Simulation summary

With HSE06+D3, we obtain for hexagonal CdS a cell volume V (4 atoms) of 98.04 Å³ and a volume per atom of 24.51 Å³.

Calculations on VMoO5 in P4/n with PBE0 yield a unit-cell volume of 204.7 Å³, a number of formula units Z of 2 and a volume per atom of 14.62 Å³.